Simulation summary

Calculations on tetragonal Rb₂HCl (P4/mmm) with PET-OMAD-S (machine-learned potential) yield an αV/3 (300 K) of 46.11 ppm/K, a mean Gruneisen parameter ⟨γ⟩ (300 K) of 1.703, a heat capacity at constant pressure (300 K) of 97.40 J/(mol K) and an entropy at 298.15 K of 166.48 J/(mol K).
Calculations on rhombohedral Mg₂MnHfO₆ (R3) with r²SCAN+U yield a phonon entropy Sph(50 K) of 6 J/(mol K), a phonon entropy Sph(100 K) of 27 J/(mol K), a phonon entropy Sph(200 K) of 93 J/(mol K), a phonon entropy Sph(298 K) of 158 J/(mol K), a phonon entropy Sph(600 K) of 305 J/(mol K) and a phonon entropy Sph(1000 K) of 426 J/(mol K).
Calculations on ZrIrCo (Imma) with PBEsol+DMFT yield an electronic specific-heat coefficient γ of 11.343 mJ/(mol K²).
Calculations on hexagonal La₃Pd₅ (P6̄2m) with r²SCAN yield a ΔE_hull of 6 meV per atom, a cohesive energy (E_coh) of 4.91 eV/atom, a DOS at the Fermi level of 0.39 per eV per atom, a bare Sommerfeld coefficient of 7.44 mJ/(mol K²) and a crystal density of 8.76 g/cm^3.
With r²SCAN, we obtain for orthorhombic Ca₃Pd₃Zn₂ (Cmcm) a ΔE_hull of 36 meV per atom, a cohesive energy (E_coh) of 3.33 eV/atom, a DOS at the Fermi level of 0.36 per eV per atom, a bare Sommerfeld coefficient of 6.88 mJ/(mol K²) and a crystal density of 5.62 g/cm^3.
Calculations on LuFe4Al8 (I4/mmm) with r²SCAN yield a ΔE_hull of 0.0 meV per atom, a cohesive energy (E_coh) of 4.35 eV/atom, a DOS at the Fermi level of 0.45 per eV per atom, a bare Sommerfeld coefficient of 13.8 mJ/(mol K²) and a crystal density of 5.46 g/cm^3.
Calculations on monoclinic PdAu₂ (C2/m) (-3.6% uniaxial strain along [010]) with PBEsol+DMFT yield an electronic specific-heat coefficient γ of 1.950 mJ/(mol K²).
With r²SCAN, we obtain for trigonal Ba₃Mg₂Au₄In₂ (P3̄m1) a ΔE_hull of 103 meV per atom, a cohesive energy (E_coh) of 3.15 eV/atom, a DOS at the Fermi level of 0.61 per eV per atom, a bare Sommerfeld coefficient of 15.8 mJ/(mol K²), a crystal density of 7.41 g/cm^3 and an E_form (SOC) of -0.612 eV/atom.